Computed values

| crystal | symmetry | theory | total magnetization per formula unit [μ_B] |
|---|---|---|---|
| BaNi2 | P21/m | r2SCAN | 1.11 |